Al5W (space group P6_322, #182)
functional: EAM (force field)
conventional cell volume (Z = 2): 202.6 Å³

HgCd3Te4 (space group Pmm2)
functional: HSE06
conventional cell volume: 282.7 Å³
number of atoms in the cell: 8

Be (beryllium) (space group P6_3/mmc, #194)
functional: MACE-MPA-0 (machine-learned potential)
conventional cell volume (2 atoms): 15.52 Å³

ScSe5 (space group Cmcm, #63)
functional: r2SCAN
conventional cell volume (Z = 4): 647.0 Å³

Al2Sr3Si2 (space group Immm, #71)
functional: PBEsol
conventional cell volume (Z = 2): 378.6 Å³

Zr2PbBaO6 (space group Pmm2, #25)
functional: PBEsol
conventional cell volume (Z = 1): 145.5 Å³

NiCoLa2O6 (space group R-3, #148)
functional: MACE-MPA-0 (machine-learned potential)
conventional cell volume (hexagonal axes, Z = 3): 356.9 Å³

Al2Pd2Sr (space group I4/mmm, #139)
functional: r2SCAN
conventional cell volume: 205.7 Å³
number of atoms in the cell: 10

HgLi2GeTe4 (space group I-42m, #121)
functional: r2SCAN+rVV10
conventional cell volume: 488.2 Å³
number of formula units Z: 2

K5Sr2As3 (space group I4/mmm)
functional: PET-OMat-S+D3(BJ) (machine-learned potential)
conventional cell volume (20 atoms): 695.7 Å³
volume per atom: 34.79 Å³

YN (yttrium(III) nitride) (space group P6_3/mmc, #194)
functional: PBEsol
conventional cell volume (4 atoms): 67.03 Å³
volume per atom: 16.76 Å³

CuNi (space group P4/nmm, #129)
functional: PBE
conventional cell volume (4 atoms): 45.58 Å³

Ga5PdSc (space group P4/mmm, #123)
functional: HISS
conventional cell volume: 119.6 Å³
number of formula units Z: 1

A15 triniobium aluminide (space group Pm-3n, #223)
functional: PBEsol
conventional cell volume: 135.7 Å³
number of atoms in the cell: 8

Al2Ni3PdTi2 (space group P3m1, #156)
functional: EAM (force field)
conventional cell volume (Z = 1): 124.4 Å³

ReMo3S4Se4 (space group P3m1, #156)
functional: PBE+D3(BJ)
conventional cell volume (Z = 1): 218.9 Å³

Ga3Rh (space group P4_2/mnm, #136)
functional: B3LYP
conventional cell volume (Z = 4): 292.3 Å³

In5PAs2Sb2 (space group Imm2, #44)
functional: r2SCAN
conventional cell volume (20 atoms): 608.5 Å³

Rb2Li3GaO4 (space group Ibam)
functional: r2SCAN
conventional cell volume: 540.8 Å³
number of atoms in the cell: 40

Au2CuIn (space group I4/mmm)
functional: r2SCAN
conventional cell volume (8 atoms): 136.1 Å³

ThGeTe (space group P4/nmm, #129)
functional: r2SCAN
conventional cell volume: 165.7 Å³
number of atoms in the cell: 6
volume per atom: 27.61 Å³

Sn4In3CaBa2 (space group P-4m2, #115)
functional: r2SCAN
conventional cell volume: 325.6 Å³
number of atoms in the cell: 10

Sb2Se2Te (space group R3m, #160)
functional: r2SCAN+rVV10
conventional cell volume (hexagonal axes, Z = 3): 434.2 Å³
volume per atom: 28.95 Å³

Sr2Cs2PAs (space group P4mm, #99)
functional: PET-OMAD-S (machine-learned potential)
conventional cell volume (6 atoms): 231.5 Å³